At the r2SCAN+rVV10 level, Sr<sub>2</sub>Au<sub>2</sub>Sb (C2/m) shows an E above hull of 96 meV per atom, a cohesive energy per atom of 3.72 eV per atom, a DOS at E<sub>F</sub> of 0.35 per eV per atom, a bare electronic specific heat coefficient γ of 4.10 mJ/(mol K²), a ρ<sub>calc</sub> of 7.98 g cm⁻³ and an E<sub>form</sub> (SOC) of -0.856 eV per atom.

According to r²SCAN, Y<sub>2</sub>Fe<sub>2</sub>Ga<sub>2</sub>C (C2/m) has an E above hull of 21 meV per atom, a cohesive energy per atom of 4.87 eV per atom, a DOS at E<sub>F</sub> of 0.56 per eV per atom, a bare electronic specific heat coefficient γ of 9.24 mJ/(mol K²) and a ρ<sub>calc</sub> of 6.21 g cm⁻³.

At the r2SCAN+rVV10 level, Ba<sub>2</sub>Se<sub>3</sub> (C2/m) shows a molar heat capacity at constant volume at 50 K of 68.0 J/(mol K), a molar heat capacity at constant volume at 100 K of 103.5 J/(mol K), a molar heat capacity at constant volume at 200 K of 119.0 J/(mol K), a molar heat capacity at constant volume at 298 K of 122.0 J/(mol K), a molar heat capacity at constant volume at 600 K of 124.0 J/(mol K) and a molar heat capacity at constant volume at 1000 K of 124.5 J/(mol K).

At the r²SCAN level, MgPdF<sub>6</sub> (P-31c) shows a vib. entropy (50 K) of 9.6 J/(mol K), a vib. entropy (100 K) of 39.2 J/(mol K), a vib. entropy (200 K) of 107.2 J/(mol K), a vib. entropy (298 K) of 165.6 J/(mol K), a vib. entropy (600 K) of 288.0 J/(mol K) and a vib. entropy (1000 K) of 385.6 J/(mol K).

At the PBEsol+DMFT level, Hf<sub>4</sub>RhIn (P4/mmm) (-2.4% equibiaxial strain in (001)) shows a γ of 11.052 mJ/(mol K²).

According to r²SCAN, UIr<sub>2</sub>Si<sub>2</sub> (P4/nmm) has an E above hull of 16 meV per atom, a cohesive energy per atom of 6.77 eV per atom, a DOS at E<sub>F</sub> of 0.64 per eV per atom, a bare electronic specific heat coefficient γ of 7.50 mJ/(mol K²), a ρ<sub>calc</sub> of 13.45 g cm⁻³ and an E<sub>form</sub> (SOC) of -0.963 eV per atom. Measurements on UIr2Si2 (P4/nmm) find a Sommerfeld coefficient of 105 mJ/(mol K²) (CaBe2Ge2 type).

According to PBEsol+DMFT, TiFe6Ge4Si2 (P6/mmm) (+3% uniaxial strain along [1-100], other dimensions held) has a γ of 142.6 mJ/(mol K²).

According to r²SCAN, Hf<sub>6</sub>IrIn<sub>2</sub> (P-62m) has an E above hull of 7 meV per atom, a cohesive energy per atom of 5.98 eV per atom, a DOS at E<sub>F</sub> of 0.87 per eV per atom, a bare electronic specific heat coefficient γ of 18.45 mJ/(mol K²), a ρ<sub>calc</sub> of 12.9 g cm⁻³ and an E<sub>form</sub> (SOC) of -0.417 eV per atom.

At the PBEsol+DMFT level, MoRu2 (I4/mmm) shows a γ of 11.838 mJ/(mol K²).

At the r²SCAN level, Sc6PSe2S3 (C2/m) shows an E above hull of 27 meV per atom, a cohesive energy per atom of 5.43 eV per atom, a DOS at E<sub>F</sub> of 0.39 per eV per atom, a bare electronic specific heat coefficient γ of 10.9 mJ/(mol K²) and a ρ<sub>calc</sub> of 4.09 g cm⁻³.

According to r²SCAN, Sc<sub>3</sub>CoC<sub>4</sub> (Immm) has a molar heat capacity at constant volume at 50 K of 8.0 J/(mol K), a molar heat capacity at constant volume at 100 K of 44.0 J/(mol K), a molar heat capacity at constant volume at 200 K of 108.8 J/(mol K), a molar heat capacity at constant volume at 298 K of 143.2 J/(mol K), a molar heat capacity at constant volume at 600 K of 180.8 J/(mol K) and a molar heat capacity at constant volume at 1000 K of 192.0 J/(mol K).

According to r²SCAN, Ra2MgRuO6 (Fm-3m) has an E above hull of 21 meV per atom, a cohesive energy per atom of 5.07 eV per atom, a DOS at E<sub>F</sub> of 0.48 per eV per atom, a bare electronic specific heat coefficient γ of 11.4 mJ/(mol K²), a ρ<sub>calc</sub> of 8.18 g cm⁻³ and an E<sub>form</sub> (SOC) of -2.272 eV per atom.